Simulation summary

| Compound | Space group | System | Functional | Result |
|---|---|---|---|---|
| LiSr₂(CN₂)I₃ | Fd3̄m, no. 227 | - | r2SCAN | C_V,m at 50 K 86.4 J/(mol K); C_V,m at 100 K 138.6 J/(mol K); C_V,m at 200 K 176.4 J/(mol K); C_V,m at 298 K 190.8 J/(mol K); C_V,m at 600 K 207.9 J/(mol K); C_V,m at 1000 K 216.0 J/(mol K) |
| Sc₆CO₅ | C2/m, no. 12 | - | r2SCAN | energy above the convex hull 14 meV atom⁻¹; cohesion energy 6.70 eV per atom; DOS at E_F 0.30 per eV per atom; unenhanced Sommerfeld coefficient γ 8.5 mJ/(mol K²); density 4.44 g cm⁻³ |
| SrCo₅As₃ | Cmcm, no. 63 | - | r2SCAN | energy above the convex hull 62 meV atom⁻¹; cohesion energy 4.10 eV per atom; DOS at E_F 0.43 per eV per atom; unenhanced Sommerfeld coefficient γ 9.18 mJ/(mol K²); density 7.44 g cm⁻³ |
| BaSrPd4Ge2 | P-6m2 | - | r2SCAN | energy above the convex hull 60 meV atom⁻¹; cohesion energy 4.18 eV per atom; DOS at E_F 0.51 per eV per atom; unenhanced Sommerfeld coefficient γ 9.52 mJ/(mol K²); density 7.30 g cm⁻³ |
| CoMoO₃(SeO₃)·H₂O | P1̄, no. 2 | - | harmonic phonons (r2SCAN+U, with PBEsol+U's Born charges) | vibrational entropy at 298 K (r2SCAN+U) 212 J/(mol K); phonon heat capacity at 298 K in the harmonic approximation (r2SCAN+U) 199 J/(mol K); wavenumber of the softest cell-doubling mode from r²SCAN+U (negative when imaginary) 30 1/cm; ratio of upper to lower edge of the lowest phonon band gap (r2SCAN+U, 1 if no gap) 1.05; ω_max(Γ) (r2SCAN+U, no LO-TO splitting) 3435 1/cm; wavenumber of the largest imaginary mode at the r²SCAN+U level (written as negative, 0 if absent) 0 1/cm |
| Ni₂AuSn₂ | P3m1, no. 156 | under an applied pressure of 3 GPa | PBEsol+DMFT | γ 5.535 mJ/(mol K²) |
| CH₆N₂ | P2₁/c, no. 14 | - | r2SCAN+rVV10 | C_V,m at 50 K 18.9 J/(mol K); C_V,m at 100 K 38.7 J/(mol K); C_V,m at 200 K 59.4 J/(mol K); C_V,m at 298 K 74.7 J/(mol K); C_V,m at 600 K 121.5 J/(mol K); C_V,m at 1000 K 160.2 J/(mol K) |
| glaserite K₃Na(SO₄)₂ | - | - | r2SCAN | C_V,m at 50 K 76 J/(mol K); C_V,m at 100 K 150 J/(mol K); C_V,m at 200 K 213 J/(mol K); C_V,m at 298 K 251 J/(mol K); C_V,m at 600 K 308 J/(mol K); C_V,m at 1000 K 332 J/(mol K) |
| GeSi₂ | C2/m, no. 12 | - | PBEsol | lowest optical phonon frequency at Γ (imaginary shown as negative) 99.51 1/cm; linear CTE α_avg (300 K) 3.037 ppm/K; mode-averaged Grüneisen parameter at room temperature 0.466; C_p(300 K) 63.09 J/(mol K); entropy at 298.15 K 72.06 J/(mol K) |
| CaPaNi₂P₂ | P3̄m1, no. 164 | - | r2SCAN | energy above the convex hull 0.0 meV atom⁻¹; cohesion energy 5.25 eV per atom; DOS at E_F 0.56 per eV per atom; unenhanced Sommerfeld coefficient γ 7.92 mJ/(mol K²); density 7.24 g cm⁻³; formation energy with SOC -1.173 eV per atom |
| Ba₅Ag₂ | C2/c, no. 15 | - | r2SCAN | energy above the convex hull 4 meV atom⁻¹; cohesion energy 2.42 eV per atom; DOS at E_F 1.01 per eV per atom; unenhanced Sommerfeld coefficient γ 16.59 mJ/(mol K²); density 4.45 g cm⁻³ |
| Sr₂Ag₇ | Cmcm, no. 63 | - | r2SCAN | energy above the convex hull 20 meV atom⁻¹; cohesion energy 2.83 eV per atom; DOS at E_F 0.35 per eV per atom; unenhanced Sommerfeld coefficient γ 7.47 mJ/(mol K²); density 7.85 g cm⁻³ |